Calculated properties

crystal	space group	functional	photon energy at which the direct absorption coefficient reaches 1 μm⁻¹ [eV]	theoretical absorption threshold measured from the band-gap energy [eV]	photon energy at which the direct absorption coefficient reaches 10 μm⁻¹ [eV]	absorption coefficient at 589 nm from direct transitions [per μm]	η_max of an ideal 0.5 μm thick solar cell (direct transitions only) [%]
CeP2S6Tl	P2_1/c	r2SCAN shifted to the HSE06 gap	3.65	0.14	5.38	0.00	0.3